First-principles data

We ran r²SCAN on MoO3 (R-3) and found that its bulk modulus K is 34 GPa. We ran HSE06 on Al1 Be2 Cu3 Hg2 In2 Te10 (C2) and found that its magnetization M is 0.0 Bohr magnetons per atom. We ran PBEsol on Ga3 Hf2 Zr1 (Cmmm) ((001) in-plane biaxial strain of +0.75%) (remark: without LO-TO splitting) and found that its highest-frequency Γ mode without LO–TO splitting is 220 cm^-1. When Ac1 Co1 Si1 (P213) is calculated with r²SCAN, the bulk modulus K is 92 GPa.